First-principles data

compound  space group  case  functional  remark  result
Sn2ZrSe6  R-3  -  HSE06+D3(BJ)  -  lowest optical phonon at the zone centre (negative if imaginary) 14.61 cm⁻¹
HfTaTi2N4  Pmm2  -  PET-MAD-S 1.6 (machine-learned potential)  -  lowest optical phonon at the zone centre (negative if imaginary) 148.6 cm⁻¹
HfSeTe  P3m1  -  rVV10  -  lowest optical phonon at the zone centre (negative if imaginary) 79.96 cm⁻¹
BeZnCd4Se6  Cm  -  PBEsol  -  lowest optical phonon at the zone centre (negative if imaginary) 39.61 cm⁻¹
Ga5Al3N6As2  P3m1  -  MACE-MPA-0 (machine-learned potential)  -  lowest optical phonon at the zone centre (negative if imaginary) 35.58 cm⁻¹
BaFCl  P4/nmm  -  r²SCAN  -  lowest optical phonon at the zone centre (negative if imaginary) 81.85 cm⁻¹
NiAs-type aluminum arsenide  P6_3/mmc  +1.2% (0001) biaxial strain  PET-MAD-S 1.6 (machine-learned potential)  -  lowest optical phonon at the zone centre (negative if imaginary) 155.7 cm⁻¹
ScTiMn4  F-43m  -2% biaxial strain in the (111) plane  PBEsol  -  lowest optical phonon at the zone centre (negative if imaginary) 171.8 cm⁻¹
LaAlF6  R-3  -  SevenNet-l3i5 (machine-learned potential)  -  lowest optical phonon at the zone centre (negative if imaginary) 59.16 cm⁻¹
In5As3Sb2  R3m  -  r²SCAN  -  lowest optical phonon at the zone centre (negative if imaginary) 27.24 cm⁻¹
breithauptite (nickel antimonide)  -  -  PET-OMat-S (machine-learned potential)  -  lowest optical phonon at the zone centre (negative if imaginary) 129.8 cm⁻¹
NbAgCo4  F-43m  -  r²SCAN  doubtful  lowest optical phonon at the zone centre (negative if imaginary) -133.3 cm⁻¹
BaLiSeF  P4/nmm  -  SevenNet-0 (machine-learned potential)  -  lowest optical phonon at the zone centre (negative if imaginary) 66.45 cm⁻¹
wurtzite-stannite MgCu2SiSe4  -  -1.2% [010] uniaxial strain  r²SCAN  -  lowest optical phonon at the zone centre (negative if imaginary) 45.36 cm⁻¹; mean electronic relative permittivity 7.046; long-wavelength refractive index (mean over directions) 2.654
CsPSSe2  Immm  -  HSE06  -  lowest optical phonon at the zone centre (negative if imaginary) 28.96 cm⁻¹
PdPtH6  R-3  under biaxial strain of +1.6% in the (10-10) plane, other dimensions fixed  PBEsol  -  lowest optical phonon at the zone centre (negative if imaginary) 100.7 cm⁻¹